Calculated properties

Formula & Symmetry & Functional & Result \\
\hline
Ti₄NbFe & C2/m & r2SCAN & mean Bader effective charge Q_B of Ti 0.71 e; mean Bader effective charge Q_B of Nb -0.85 e; mean Bader effective charge Q_B of Fe -1.98 e \\
Sc₈IrZn₂ & C2/m & r2SCAN & orbital-resolved DOS at E_F for Sc 3d (eV⁻¹ per Sc atom) 0.67; orbital-resolved DOS at E_F for Ir 5d (eV⁻¹ per Ir atom) 0.16; orbital-resolved DOS at E_F for Zn 3d (eV⁻¹ per Zn atom) 0.018 \\